Computed values

Within PBE, wurtzite SnC [P63mc] is found to have a cell volume V of 65.68 Å³ and a number of atoms in the cell of 4. trigonal Ag2HgIn2S5 [#156] was studied in PBE+D3(BJ), where its cell volume V (Z = 2) equals 515.7 Å³. tetragonal Au7BiCr [#99] was studied in r2SCAN, where its cell volume V equals 181.3 Å³ and its number of formula units Z equals 1. Within PBE, Na2AlCrO4 [Pmc21] is found to have a cell volume V (Z = 2) of 162.9 Å³. Within PBEsol, CoCuBi [F-43m] is found to have a cell volume V (Z = 4) of 216.9 Å³ and a volume per atom of 18.07 Å³. α-O8P2Sr3 was studied in PBEsol, where its cell volume V (hexagonal axes) equals 492.5 Å³, its number of atoms in the cell equals 39 and its volume per atom equals 12.63 Å³. monoclinic BrCl2Lu [#12] was studied in rev-vdW-DF2, where its cell volume V equals 477.5 Å³ and its number of formula units Z equals 4. Within PBEsol, orthorhombic AlGa4Pt2Sr [#38] is found to have a cell volume V (16 atoms) of 289.8 Å³ and a volume per atom of 18.11 Å³.